Computed values

HfFeGe (space group P4/nmm) by GGA-PBEsol => unit cell volume (6 atoms) 91.56 Å³
GaAlP2 (space group R3m) by MACE-MPA-0 (machine-learned potential) => unit cell volume (hexagonal axes) 250.0 Å³, number of atoms in the cell 12
Au1 C2 Rb1 (space group P4/mmm) by r2SCAN meta-GGA => unit cell volume 104.8 Å³, number of atoms in the cell 4
Ag1 Cu1 Ir4 (space group Amm2) by HISS => unit cell volume 168.3 Å³, number of atoms in the cell 12, volume per atom 14.03 Å³